{"compound": "Zr2CoCu", "space_group": "Fm-3m", "method": "r²SCAN", "width of the photon-energy interval showing hyperbolic behaviour [eV]": 0.00, "chroma √(a*² + b*²)": 5, "lightness L*": 73, "color coordinate a*": 3, "CIELAB yellow-blue coordinate b*": 4, "smallest eigenvalue of the plasma frequency tensor [eV]": 4.64}
{"compound": "Ir₆GeP₂", "space_group": "P3̄m1", "method": "r²SCAN", "width of the photon-energy interval showing hyperbolic behaviour [eV]": 0.00, "chroma √(a*² + b*²)": 11, "lightness L*": 69, "color coordinate a*": 10, "CIELAB yellow-blue coordinate b*": -5, "smallest eigenvalue of the plasma frequency tensor [eV]": 6.59}
{"compound": "Bi₂PtK₂", "space_group": "Cmcm", "method": "r2SCAN+rVV10", "width of the photon-energy interval showing hyperbolic behaviour [eV]": 0.09, "chroma √(a*² + b*²)": 7, "lightness L*": 57, "color coordinate a*": -1, "CIELAB yellow-blue coordinate b*": -7, "smallest eigenvalue of the plasma frequency tensor [eV]": 2.91}
{"compound": "Al₄Ba₃Ge₄", "space_group": "Immm", "method": "r²SCAN", "width of the photon-energy interval showing hyperbolic behaviour [eV]": 0.00, "chroma √(a*² + b*²)": 5, "lightness L*": 78, "color coordinate a*": 2, "CIELAB yellow-blue coordinate b*": -4, "smallest eigenvalue of the plasma frequency tensor [eV]": 2.90}